Simulation summary

* SrGaTaO5 (C2/c): GGA-PBEsol unit cell volume (32 atoms) 436.2 Å³
* tetragonal GaGeSbTe4 (No. 119): PET-MAD-S 1.6 (machine-learned potential) cell volume V 411.2 Å³, number of atoms in the cell 14
* Y4IrIn (F-43m): r²SCAN conventional cell volume 2564 Å³, number of formula units Z 16
* orthorhombic BaZrTe3 (No. 62): PET-OMAD-S (machine-learned potential) volume of the conventional unit cell 643.3 Å³, number of formula units Z 4
* YMg3Ga2 (Immm): r²SCAN cell volume V 521.8 Å³, number of formula units Z 4
* triclinic Ga6AsP4N (No. 1): GGA-PBE cell volume V 233.8 Å³, number of atoms in the cell 12
* rhombohedral InGaS2 (No. 160): PBE+D3(BJ) cell volume V (hexagonal axes) 284.6 Å³, number of formula units Z 3
* trigonal Hf2Ru (No. 164): r2SCAN-L volume of the conventional unit cell 110.5 Å³, number of formula units Z 2, volume per atom 18.41 Å³